Calculated properties

Compound; Space group; System; Method; Remark; Result
B2 LuZn; Pm-3m; -; DFT (PBEsol); without LO-TO splitting; top optical phonon 144 cm⁻¹
Pd5Pt3; I-4m2; -; HSE06 hybrid DFT; -; calculated band gap 0.00 eV
orthorhombic V6CrNi; Cmmm; -; r2SCAN meta-GGA; -; "plasma frequency 3.98 eV; rms Fermi velocity 2.92 ×10⁵ m/s; resistivity times mean free path 10.6 ×10⁻¹⁶ Ω m²; lowest plasma frequency 3.25 eV; highest plasma frequency 4.39 eV; resistivity times mean free path along best axis 9.18 ×10⁻¹⁶ Ω m²"
monoclinic TiSi2O6; C2/c; chlorine-on-oxygen substitution, on the 8f position with (x, y, z) = (0.14, 0.24, 0.22); r2SCAN with HSE06 band edges; further charges may be stable; "transition level above valence band (+1/0) 3.52 eV; transition level below conduction band (+1/0) 1.70 eV"